Computed values

Formula	Space group	Case	observed	Functional	Remark	Result
Mn₂TaO₅ (manganese tantalum oxide)	Cmcm, No. 63	-	-	r2SCAN+U	-	manganese site moment 3.78 μB; tantalum site moment 0.04 μB
Ba₄Zn₅Al intermetallic	I4mm, No. 107	-	-	r2SCAN	-	formation energy from the elements -0.13 eV per atom
1T-hafnium disulfide	P3̄m1, No. 164	Mo dopant on a Hf site (Mo(Hf))	-	HSE06	-	(+/0) thermodynamic transition level above the valence band edge 0.31 eV; (+/0) thermodynamic transition level below the conduction band edge 1.57 eV
sodium pyrosilicate	P2/c, No. 13	-	-	GW (G0W0@r2SCAN)	-	calculated direct band gap 6.221 eV
cubic Laves phase NaPt₂	-	-	-	r2SCAN	-	elastic modulus c11 212 GPa; elastic modulus c12 103 GPa; elastic modulus c44 87.9 GPa
RbNaTaNCl4	Ama2	-	-	r2SCAN+rVV10	-	average volume per atom 24.5 Å³/atom
Ti₃Mn₂Fe intermetallic	P4/mmm, No. 123	-	-	r2SCAN+SOC	-	anisotropy constant K 0.039 MJ/m³; hardness parameter κ 0.76; theoretical maximum energy product 17 kJ/m³; spin-only saturation magnetization μ₀M_s 0.29 T
CuAu3Ga3AlTe8	P-4	-	-	r2SCAN+rVV10	-	shear modulus 22 GPa; elastic modulus (E) 58 GPa
Ga₄InN₂P₂Sb	Imm2, No. 44	-	-	PBEsol	-	DOS near EF (about ±0.4 eV) 0.171 states/eV per atom
ordered Mg₀.₅Hg₀.₅S	I4̄2d, No. 122	-	-	PBEsol	-	average volume per atom 23.9 Å³/atom
Ca₂Ga₂S₃Se₂	P3̄m1, No. 164	-	-	r2SCAN+rVV10 shifted to the HSE06 gap	-	n⊥c (λ = 589 nm) 2.49; refractive index nc at 589 nm 2.46
CuZnV2O7	C2	-	-	r2SCAN and HSE06	-	largest longitudinal piezoelectric stress constant 0.23 C/m2; largest longitudinal piezoelectric modulus d 2.0 pC/N; maximum shear piezoelectric coefficient d 6.4 pC/N; magnitude of the hydrostatic piezoelectric strain constant 3.1 pC/N; maximum g33 over all directions 23.8 mV m/N; (k_t²)_max 0.5 %
CdNdOP	R3̄m, No. 166	-	-	r2SCAN	-	electron band mass 0.83 m0
MnRuAuAl intermetallic	F4̄3m, No. 216	-	-	PBEsol	without LO-TO splitting	highest-frequency Γ mode without LO–TO splitting 278 cm-1
effenbergerite (Han blue)	-	-	density = 3.52 g/cm³ (effenbergerite, X-ray density)	r2SCAN	-	energy above hull (E_hull) 4 meV per atom; atomisation energy per atom 6.13 eV per atom; D_calc 3.47 g/cc
Si₂N₂O(010)/Si(111)	-	-	-	r2SCAN+rVV10	-	minimum distance across the interface d_min 1.77 Å
ordered Sn₀.₅Ge₀.₅O₂	Cmmm, No. 65	(110)-oriented surface	-	HSE06, as a correction to r2SCAN+rVV10	-	surface ionisation energy calculated with HSE06 9.11 eV; depth of the HSE06 conduction band edge below the vacuum level at the most stable surface 6.48 eV
Ti₁₂SnSb₃ (titanium tin antimonide)	Pmmm, No. 47	-	-	r2SCAN	-	Sb 5s PDOS per atom integrated over occupied states 1.5; EF-referenced center of mass of the occupied Sb 5s partial DOS -10.64 eV; Sb 5p PDOS per atom integrated over occupied states 3.8; EF-referenced center of mass of the occupied Sb 5p partial DOS -4.09 eV
NbIr intermetallic	P2/m, No. 10	-	-	PBEsol	-	formation energy from the elements -0.51 eV per atom
B₇Bi₃P₂Sb₂	R3m, No. 160	at a pressure of 2.5 GPa	-	r2SCAN	-	lowest q = 0 optical phonon frequency ν_opt (minus sign if imaginary) 42.64 cm-1
niobium disulfide	P6̄m2, No. 187	-	-	HSE06	-	calculated Eg (1L) 0.69 eV
tetragonal PbTiO₃(210)/Nb₂Se₉(001)	-	-	-	r2SCAN+rVV10	-	work of separation W_sep 0.45 J/m²; minimum distance across the interface d_min 2.13 Å; interface dipole 0.09 eV
Rb₂ZnSnCl₆ (rubidium zinc tin chloride)	P1, No. 1	-	-	r2SCAN+rVV10 shifted to the HSE06 gap	-	589 nm refractive index along an indicatrix axis inclined at 36° to b 1.81; refractive index for 589 nm light polarised at an angle of 13° to the a-axis 1.83; RI at 589 nm (close to the ab-plane normal) 1.86
SrBi₂HfO₆ (strontium bismuth hafnium oxide)	R3, No. 146	-	-	LDA	doubtful: it includes the strain energy of another functional's geometry	formation energy from the elements -2.50 eV per atom
NiMnF₆ (nickel manganese fluoride)	R3̄, No. 148	-	saturation moment per atom = 0.569 μB (LiSbF6 type, 4.2 K, magnetization vs 1/H)	HSE06	-	total magnetic moment per atom 0.62 μB/atom
CaSc₂MoO₆ (calcium scandium molybdenum oxide)	R3, No. 146	neutral Sc on the Mo site (Sc(Mo)), 40-atom supercell	-	r2SCAN+rVV10	-	net spin magnetization integrated over the cell 5 μB; maximum local spin moment 1.002 μB
Li2CuP	P63/mmc	-	-	r2SCAN+rVV10	-	total magnetic moment per atom 0.00 μB/atom
WMo₈ intermetallic	I4/mmm, No. 139	-	-	r2SCAN	-	average interband ε₂ between 800 and 2500 nm 19
Br₂Co₂O₅Sr₃	C2, No. 5	-	-	HSE06+D3	-	average volume per atom 18.3 Å³/atom
Pm-3m HoMg(110) on P-3m1 Ge2Sb2Te5(0001)	-	-	-	r2SCAN+rVV10 with HSE06 band edges	this method failed a lab check: a barrier's change between two metals on one substrate; 4f levels left out	barrier height ΦBn -0.01 eV; barrier height ΦBp 0.34 eV
AsBa₄FSe₂	P2/m, No. 10	-	-	DSH	-	calculated Eg 1.84 eV
NbRu₅Al₄ intermetallic	P4/mmm, No. 123	at a pressure of 1.5 GPa	-	r2SCAN	-	lattice constant a 3.038 Å; lattice constant c 14.91 Å; D_calc 8.522 g/cc; nearest-neighbor distance averaged over all atoms 2.599 Å; shortest bond length from Al to its first coordination sphere 2.559 Å; largest Al–ligand distance in the first coordination shell 3.119 Å